Sr2CrN3 [Cmcm] by r²SCAN -> unit-cell volume 390.2 Å³, number of atoms in the cell 24
orthorhombic B₁₀N₈AsP [No. 21] by GGA-PBEsol -> unit-cell volume (40 atoms) 280.1 Å³
rhombohedral CsBiO₂ [No. 166] by GGA-PBE -> unit-cell volume (hexagonal axes, 12 atoms) 246.8 Å³
monoclinic Y₃ScAl₄O₁₂ [No. 6] by r²SCAN+D3(BJ) -> unit-cell volume (20 atoms) 197.7 Å³, volume per atom 9.887 Å³
monoclinic C₇H₅ClO₂Ru [No. 14] by r²SCAN+rVV10 -> unit-cell volume 785.9 Å³, number of atoms in the cell 64
tetragonal MnPt₇ [No. 139] by MACE-MPA-0 (machine-learned potential) -> unit-cell volume 246.6 Å³, number of atoms in the cell 16, volume per atom 15.41 Å³
triclinic ordered BeBr₁.₅I₀.₅ [No. 1] by DFT-LDA -> unit-cell volume 159.6 Å³, number of atoms in the cell 6, volume per atom 26.60 Å³
wurtzite InAs by GGA-PBE -> unit-cell volume 117.6 Å³, number of formula units Z 2
orthorhombic MgAlIn₂ [No. 22] by PET-OMat-S (machine-learned potential) -> unit-cell volume 364.1 Å³, number of atoms in the cell 16
B4P3Sb [Amm2] by GGA-PBEsol -> unit-cell volume 208.2 Å³, number of formula units Z 2
Ru3RhCo2Al6 [Cmmm] by PET-OMat-S (machine-learned potential) -> unit-cell volume (24 atoms) 310.7 Å³, volume per atom 12.94 Å³
tetragonal BaMg₂Bi₂ [No. 139] by r²SCAN -> unit-cell volume (Z = 2) 326.2 Å³, volume per atom 32.62 Å³
orthorhombic LaZn [No. 51] by r²SCAN -> unit-cell volume (4 atoms) 104.1 Å³, volume per atom 26.03 Å³
tetragonal AcNiGe₂Si [No. 107] by r²SCAN -> unit-cell volume 191.0 Å³, number of atoms in the cell 10, volume per atom 19.10 Å³
Pt4Ge [P4/mmm] by r²SCAN -> unit-cell volume 395.2 Å³, number of atoms in the cell 25, volume per atom 15.81 Å³
monoclinic Sn₂Pb₃Se₆ [No. 5] by GGA-PBEsol -> unit-cell volume (22 atoms) 630.4 Å³
triclinic HfZrTaNb₅S₁₂ [No. 1] by TM -> unit-cell volume 413.4 Å³, number of atoms in the cell 20
rhombohedral Rh₂AuSn₄ [No. 166] by r²SCAN -> unit-cell volume (hexagonal axes) 440.4 Å³, number of formula units Z 3
tetragonal Rb₄HfS₄ [No. 121] by GGA-PBEsol -> unit-cell volume (Z = 2) 791.3 Å³
tetragonal HgTl₂F₂ [No. 139] by DFT-LDA -> unit-cell volume 219.0 Å³, number of atoms in the cell 10
monoclinic PbGd₂Te₄ [No. 10] by r²SCAN+rVV10 -> unit-cell volume (7 atoms) 251.0 Å³
popovite (Cu₅O₂(AsO₄)₂) by r²SCAN -> unit-cell volume 196.0 Å³, number of atoms in the cell 17
La3YO6 [Cm] by r²SCAN -> unit-cell volume 314.4 Å³, number of formula units Z 2
PdPt4Ag3 [Amm2] by r²SCAN -> unit-cell volume (Z = 2) 253.3 Å³, volume per atom 15.83 Å³